First-principles data

According to HSE12, A15 Ta3Au has a volume of the conventional unit cell of 141.7 Å³ and a number of formula units Z of 2.